Calculated properties

Q: What does r²SCAN+U give for BaCu(SeO<sub>3</sub>)<sub>2</sub> in Pmn2<sub>1</sub>, no. 31?
A: The energy of formation is -1.52 eV/atom.

Task: estimate the r2SCAN meta-GGA result for Pt2Cu3Zn in Cmmm.
Answer: energy of formation -0.28 eV/atom

Q: What does DFT (PBEsol) give for Heusler MnRu<sub>2</sub>Sn (remark: not the ground state)?
A: The energy of formation is -0.08 eV/atom.

Q: What does r²SCAN+rVV10 give for Cu<sub>2</sub>(OH)<sub>3</sub>Cl in P2<sub>1</sub>/m, no. 11?
A: The energy of formation is -0.94 eV/atom.
In experiments on Cu4Cl2(OH)6 (atacamite, Pnma), the formation enthalpy is -396.2 kcal/mol.